| crystal | symmetry | theory | computed band-gap energy [eV] |
|---|---|---|---|
| Au2 Rb2 S5 Se1 | No. 5 | TPSS | 2.06 |